First-principles data

crystal; symmetry; functional; result
NpYBr6; C2; r²SCAN+rVV10; "dNN(Y–Br) 2.79 Å; dNN(Np–Br) 2.89 Å"
Pd3CeAs2; C2/m; r2SCAN; "dNN(Pd–As) 2.41 Å; dNN(Ce–As) 3.14 Å"